First-principles data

[r2SCAN] chalcopyrite copper aluminium diselenide [#122]: mean linear thermal expansion at 300 K = 8.8 ppm/K, mean linear thermal expansion from 300 to 1000 K = 9.5 ppm/K, fully quasi harmonic thermal expansion at 300 K = 9.2 ppm/K, mean Gruneisen parameter at 300 K = 1.06, thermal pressure at 300 K = 1.9 MPa/K, zero point swelling = 0.49 % of volume